DFT results

According to r2SCAN meta-GGA, orthorhombic TiNiRhCu (Pmmm, No. 47) has a states at the Fermi level of 0.21 per eV per atom.

At the v2-sregTM level, orthorhombic Mo4Rh3Pt (Fmm2, No. 42) shows a density of states within about 0.2 eV of the Fermi level of 0.647 states/eV per atom.